Calculated properties

- SnTi2 in P63/mmc, hexagonal: r2SCAN per cent change in a-axis length for a unit-cell volume change of 1 per cent 0.32, percent c-axis strain at 1% volumetric strain 0.36
- NaSbTe2 in R-3m, rhombohedral: r²SCAN shifted to the HSE06 gap+SOC long-wavelength index of refraction 3.99, ε_inf 15.9, n(589 nm) 5.56, long-wavelength birefringence 0.640, 589 nm birefringence 1.538, threshold energy for direct absorption of 1 per micrometer 1.24 eV